DFT results

r2SCAN+U and HSE06 run on Ti2WO6 in C2/m finished: strongest infrared line wavenumber = 195 cm⁻¹, maximum IR mode intensity = 5246 km/mol, total infrared intensity = 16432 km/mol, largest ωLO among the polar modes = 709 cm⁻¹
r2SCAN+rVV10 and r2SCAN run on rhenium tribromide (ReBr3) in R-3m finished: strongest infrared line wavenumber = 242 cm⁻¹, maximum IR mode intensity = 52.3 km/mol, total infrared intensity = 166 km/mol, largest ωLO among the polar modes = 279 cm⁻¹
DFT-r2SCAN run on cubic double perovskite strontium aluminum niobate finished: strongest infrared line wavenumber = 306 cm⁻¹, maximum IR mode intensity = 6346 km/mol, total infrared intensity = 11637 km/mol, largest ωLO among the polar modes = 782 cm⁻¹
DFT-r2SCAN run on lead zirconate (PbZrO3) in Cm finished: strongest infrared line wavenumber = 215 cm⁻¹, maximum IR mode intensity = 1046 km/mol, total infrared intensity = 6893 km/mol, largest ωLO among the polar modes = 760 cm⁻¹
DFT-r2SCAN run on CdSe2O5 in C2/c finished: strongest infrared line wavenumber = 524 cm⁻¹, maximum IR mode intensity = 1551 km/mol, total infrared intensity = 4569 km/mol, largest ωLO among the polar modes = 912 cm⁻¹
r2SCAN+rVV10 and r2SCAN run on C5H5N2NaO4 in P-1 finished: strongest infrared line wavenumber = 3612 cm⁻¹, maximum IR mode intensity = 2299 km/mol, total infrared intensity = 9632 km/mol, largest ωLO among the polar modes = 3640 cm⁻¹
DFT-r2SCAN run on Aurivillius-phase Bi2W2O9 in Pbcn finished: strongest infrared line wavenumber = 713 cm⁻¹, maximum IR mode intensity = 3179 km/mol, total infrared intensity = 21133 km/mol, largest ωLO among the polar modes = 1011 cm⁻¹
r2SCAN+U and PBEsol+U run on CFTS (Cu2FeSnS4) in P-42m finished: strongest infrared line wavenumber = 329 cm⁻¹, maximum IR mode intensity = 661 km/mol, total infrared intensity = 1564 km/mol, largest ωLO among the polar modes = 344 cm⁻¹
DFT-r2SCAN run on BaEr2Si3O10 in P21/m finished: strongest infrared line wavenumber = 904 cm⁻¹, maximum IR mode intensity = 1801 km/mol, total infrared intensity = 12014 km/mol, largest ωLO among the polar modes = 1089 cm⁻¹
DFT-r2SCAN run on Ca2AlRhO5 in Cmc21 finished: strongest infrared line wavenumber = 455 cm⁻¹, maximum IR mode intensity = 1296 km/mol, total infrared intensity = 6359 km/mol, largest ωLO among the polar modes = 803 cm⁻¹
r2SCAN+U and HSE06 run on Ni2AlO2(BO3) in Pbam finished: strongest infrared line wavenumber = 1280 cm⁻¹, maximum IR mode intensity = 1326 km/mol, total infrared intensity = 6809 km/mol, largest ωLO among the polar modes = 1402 cm⁻¹
DFT-r2SCAN run on tetragonal platinum(II) sulfide finished: strongest infrared line wavenumber = 109 cm⁻¹, maximum IR mode intensity = 20.6 km/mol, total infrared intensity = 48.6 km/mol, largest ωLO among the polar modes = 406 cm⁻¹
DFT-r2SCAN run on KNaZnO2 in C2/c finished: strongest infrared line wavenumber = 334 cm⁻¹, maximum IR mode intensity = 603 km/mol, total infrared intensity = 1734 km/mol, largest ωLO among the polar modes = 557 cm⁻¹
r2SCAN and HSE06 run on KVP2S7 in C2 finished: strongest infrared line wavenumber = 596 cm⁻¹, maximum IR mode intensity = 977 km/mol, total infrared intensity = 4556 km/mol, largest ωLO among the polar modes = 631 cm⁻¹
r2SCAN+U and HSE06 run on Ni2GeF8 in C2/m finished: strongest infrared line wavenumber = 581 cm⁻¹, maximum IR mode intensity = 535 km/mol, total infrared intensity = 2686 km/mol, largest ωLO among the polar modes = 697 cm⁻¹
r2SCAN and HSE06 run on CoAlCr4S8 in F-43m finished: strongest infrared line wavenumber = 423 cm⁻¹, maximum IR mode intensity = 2375 km/mol, total infrared intensity = 4822 km/mol, largest ωLO among the polar modes = 447 cm⁻¹
DFT-r2SCAN run on WMoO6 in Amm2 finished: strongest infrared line wavenumber = 121 cm⁻¹, maximum IR mode intensity = 5362 km/mol, total infrared intensity = 18390 km/mol, largest ωLO among the polar modes = 998 cm⁻¹
r2SCAN+rVV10 and r2SCAN run on Sr2CaS3 in P-3m1 finished: strongest infrared line wavenumber = 209 cm⁻¹, maximum IR mode intensity = 929 km/mol, total infrared intensity = 2279 km/mol, largest ωLO among the polar modes = 320 cm⁻¹
DFT-r2SCAN run on Rb2BeF4 in Pnma finished: strongest infrared line wavenumber = 809 cm⁻¹, maximum IR mode intensity = 472 km/mol, total infrared intensity = 1790 km/mol, largest ωLO among the polar modes = 884 cm⁻¹
r2SCAN+rVV10 and r2SCAN run on RhSeF in C2/m finished: strongest infrared line wavenumber = 330 cm⁻¹, maximum IR mode intensity = 324 km/mol, total infrared intensity = 884 km/mol, largest ωLO among the polar modes = 407 cm⁻¹
DFT-r2SCAN run on Li8PtO6 in R-3 finished: strongest infrared line wavenumber = 576 cm⁻¹, maximum IR mode intensity = 4075 km/mol, total infrared intensity = 7932 km/mol, largest ωLO among the polar modes = 770 cm⁻¹
r2SCAN and HSE06 run on Sr2Ir(OH)8 in P21/c finished: strongest infrared line wavenumber = 2945 cm⁻¹, maximum IR mode intensity = 2919 km/mol, total infrared intensity = 14178 km/mol, largest ωLO among the polar modes = 3761 cm⁻¹
r2SCAN+rVV10 and r2SCAN run on Cu3NbTe2Se2 in Cmm2 finished: strongest infrared line wavenumber = 309 cm⁻¹, maximum IR mode intensity = 64.8 km/mol, total infrared intensity = 187 km/mol, largest ωLO among the polar modes = 312 cm⁻¹
r2SCAN+rVV10 and r2SCAN run on C4H4CuN3O3 in Pnma finished: strongest infrared line wavenumber = 1306 cm⁻¹, maximum IR mode intensity = 1028 km/mol, total infrared intensity = 2966 km/mol, largest ωLO among the polar modes = 3225 cm⁻¹